Calculated properties

r2SCAN meta-GGA gives HfNScSn in P63mc, no. 186 a cell volume V (8 atoms) of 133.6 Å³.
r2SCAN meta-GGA gives Be2MgS5Zn2 in R3m, no. 160 a unit cell volume (hexagonal axes, 30 atoms) of 542.0 Å³.
rev-vdW-DF2 gives O5TiW in Pmc21, no. 26 a unit-cell volume of 211.1 Å³ and a number of formula units Z of 2.
r²SCAN+U gives NbNiO5Y in Pbam, no. 55 a cell volume of 381.8 Å³, a number of atoms in the cell of 32 and a volume per atom of 11.93 Å³.
Stillinger-Weber (force field) predicts that Cd3Te4Zn in P-43m, no. 215 has a conventional cell volume (8 atoms) of 260.1 Å³ and a volume per atom of 32.52 Å³.
r²SCAN+rVV10 predicts that chalcopyrite GaInP2 in I-42d, no. 122 has a unit-cell volume of 361.8 Å³, a number of formula units Z of 4 and a volume per atom of 22.61 Å³.
r²SCAN+rVV10 predicts that K2PrS4Sb in P2/c, no. 13 has a unit cell volume (16 atoms) of 439.2 Å³.
r²SCAN+rVV10 gives As2STe2 in R-3m, no. 166 a unit cell volume (hexagonal axes, Z = 3) of 385.7 Å³ and a volume per atom of 25.71 Å³.
DFT (PBEsol) gives zinc blende mercuric telluride a cell volume V (8 atoms) of 275.9 Å³.
r²SCAN+U predicts that Ba2IrNiO6 in P-6m2, no. 187 has a cell volume V (Z = 8) of 1067 Å³.
DFT-LDA gives Au3Ba4Ge20 in Pm-3n, no. 223 a conventional cell volume (Z = 2) of 1215 Å³.
DFT-LDA predicts that O2SSbY in P3m1, no. 156 has a cell volume (5 atoms) of 79.72 Å³.
PET-OMat-S (machine-learned potential) gives CoCrIrPb in F-43m, no. 216 a unit cell volume (16 atoms) of 250.6 Å³.
r2SCAN meta-GGA gives F6NbV in I4/mmm, no. 139 a unit-cell volume of 259.7 Å³, a number of atoms in the cell of 16 and a volume per atom of 16.23 Å³.
HSE06 hybrid DFT predicts that AlMo2 in P-3m1, no. 164 has a unit cell volume (Z = 1) of 45.39 Å³.
r2SCAN meta-GGA predicts that N7P3Sr3 in P2/c, no. 13 has a cell volume of 351.5 Å³ and a number of formula units Z of 2.
SevenNet-l3i5 (machine-learned potential) predicts that CoRuSi in P4/nmm, no. 129 has a cell volume V of 74.90 Å³, a number of atoms in the cell of 6 and a volume per atom of 12.48 Å³.
r2SCAN meta-GGA predicts that NiS4Zr2 in Fd-3m, no. 227 has a volume of the conventional unit cell (Z = 8) of 1089 Å³.
r2SCAN meta-GGA predicts that Al8Ir2V in C2/m, no. 12 has a volume of the unit cell (22 atoms) of 315.3 Å³.
LAK predicts that K3Ta2AsS11 in Cc has a unit cell volume (Z = 4) of 1748 Å³ and a volume per atom of 25.70 Å³.
SevenNet-0 (machine-learned potential) gives V3C2 in Cmcm a cell volume (Z = 4) of 195.1 Å³.
DFT (PBEsol) gives ZnBi2GeO6 in R3 a conventional cell volume (hexagonal axes, 30 atoms) of 365.9 Å³.
r2SCAN meta-GGA predicts that Bi3C2Sc6 in I4/mmm, no. 139 has a conventional cell volume (Z = 2) of 479.6 Å³.
PET-MAD-S 1.6 (machine-learned potential) gives CdHgTe2 in P-4m2, no. 115 a unit cell volume of 141.4 Å³ and a number of atoms in the cell of 4.